Simulation summary

We ran r²SCAN+rVV10 on Cu2SiTe4 in I-42m and found that its field gradient Vzz (Cu) is 0.05 ×10²¹ V/m², its field gradient's asymmetry (Cu) is 0.00, its quadrupole coupling size (Cu) is 0.252 MHz, its highest NQR line (Cu) is 0.126 MHz, its field gradient Vzz (Si) is 0.07 ×10²¹ V/m² and its field gradient's asymmetry (Si) is 0.00.

We ran r²SCAN on Cu2Au6Ga in P42/mnm and found that its field gradient Vzz (Cu) is -0.72 ×10²¹ V/m², its field gradient's asymmetry (Cu) is 0.12, its quadrupole coupling size (Cu) is 3.83 MHz, its highest NQR line (Cu) is 1.92 MHz, its field gradient Vzz (Ga) is 2.77 ×10²¹ V/m² and its field gradient's asymmetry (Ga) is 0.08.

When Y2Ru3Pd in R-3m is calculated with r²SCAN, the field gradient Vzz (Y) is -1.44 ×10²¹ V/m², the field gradient's asymmetry (Y) is 0.00, the field gradient Vzz (Ru) is 3.93 ×10²¹ V/m², the field gradient's asymmetry (Ru) is 0.37, the quadrupole coupling size (Ru) is 43.7 MHz and the highest NQR line (Ru) is 12.8 MHz.

When Hf10NiSnSb4 in I422 is calculated with r²SCAN, the field gradient Vzz (Sb) is 13.8 ×10²¹ V/m², the field gradient's asymmetry (Sb) is 0.71, the quadrupole coupling size (Sb) is 181 MHz and the highest NQR line (Sb) is 50.2 MHz.

When C8H15N3S in P-1 is calculated with r²SCAN+rVV10, the field gradient Vzz (S) is 21.6 ×10²¹ V/m², the field gradient's asymmetry (S) is 0.43, the quadrupole coupling size (S) is 36.3 MHz and the highest NQR line (S) is 18.7 MHz.

We ran r²SCAN+rVV10 on Sr2CaGaO in P4/mmm and found that its field gradient Vzz (Sr) is -4.58 ×10²¹ V/m², its field gradient's asymmetry (Sr) is 0.21, its quadrupole coupling size (Sr) is 33.8 MHz, its highest NQR line (Sr) is 5.61 MHz, its field gradient Vzz (Ca) is -7.32 ×10²¹ V/m² and its field gradient's asymmetry (Ca) is 0.00.

We ran r²SCAN on Zr2RhZn2In6 in P4/mmm and found that its field gradient Vzz (Zn) is 4.82 ×10²¹ V/m², its field gradient's asymmetry (Zn) is 0.13, its quadrupole coupling size (Zn) is 14.2 MHz and its highest NQR line (Zn) is 4.25 MHz.

When Ti4NbRu5 in P4/mmm is calculated with r²SCAN, the field gradient Vzz (Nb) is 2.02 ×10²¹ V/m², the field gradient's asymmetry (Nb) is 0.00, the quadrupole coupling size (Nb) is 15.6 MHz and the highest NQR line (Nb) is 2.60 MHz.

When NbV3Ru6 in P21/m is calculated with r²SCAN, the field gradient Vzz (Nb) is 2.39 ×10²¹ V/m², the field gradient's asymmetry (Nb) is 0.67, the quadrupole coupling size (Nb) is 18.5 MHz and the highest NQR line (Nb) is 2.96 MHz.

We ran r²SCAN on bismuth sulfate in R-3c and found that its field gradient Vzz (Bi) is 3.45 ×10²¹ V/m², its field gradient's asymmetry (Bi) is 0.00, its quadrupole coupling size (Bi) is 35.2 MHz, its highest NQR line (Bi) is 5.87 MHz, its field gradient Vzz (S) is 0.42 ×10²¹ V/m² and its field gradient's asymmetry (S) is 0.56.

When Nb12RhSn3 in Pmmm is calculated with r²SCAN, the field gradient Vzz (Rh) is -1.23 ×10²¹ V/m² and the field gradient's asymmetry (Rh) is 0.54.

We ran r²SCAN+rVV10 on CsNaGe2Cl6 in C2/c and found that its field gradient Vzz (Cs) is 7.30 ×10²¹ V/m², its field gradient's asymmetry (Cs) is 0.21, its quadrupole coupling size (Cs) is 0.606 MHz, its highest NQR line (Cs) is 0.129 MHz, its field gradient Vzz (Na) is -1.02 ×10²¹ V/m² and its field gradient's asymmetry (Na) is 0.29.

When Sr3Ag3Zn in C2/m is calculated with r²SCAN, the field gradient Vzz (Zn) is 2.38 ×10²¹ V/m², the field gradient's asymmetry (Zn) is 0.04, the quadrupole coupling size (Zn) is 7.01 MHz and the highest NQR line (Zn) is 2.10 MHz.

We ran r²SCAN on Ru2NiSi in P4/mmm and found that its field gradient Vzz (Ru) is 2.82 ×10²¹ V/m², its field gradient's asymmetry (Ru) is 0.18, its quadrupole coupling size (Ru) is 31.4 MHz, its highest NQR line (Ru) is 9.37 MHz, its field gradient Vzz (Ni) is 0.17 ×10²¹ V/m² and its field gradient's asymmetry (Ni) is 0.00.

We ran r²SCAN+rVV10 on RbYbInTe3 in Cmcm and found that its field gradient Vzz (Rb) is 0.87 ×10²¹ V/m², its field gradient's asymmetry (Rb) is 0.45, its quadrupole coupling size (Rb) is 2.82 MHz, its highest NQR line (Rb) is 1.46 MHz, its field gradient Vzz (In) is -7.96 ×10²¹ V/m² and its field gradient's asymmetry (In) is 0.81.

We ran r²SCAN on MgAu4In in Cmmm and found that its field gradient Vzz (Mg) is -0.67 ×10²¹ V/m², its field gradient's asymmetry (Mg) is 0.23, its quadrupole coupling size (Mg) is 3.20 MHz, its highest NQR line (Mg) is 0.952 MHz, its field gradient Vzz (In) is -0.73 ×10²¹ V/m² and its field gradient's asymmetry (In) is 0.83.